Simulation summary

crystal  symmetry  theory  unit cell volume (Z = 2) [Å³]
Pd5Pt5Ba2  No. 65  PET-OMat-S (machine-learned potential)  473.0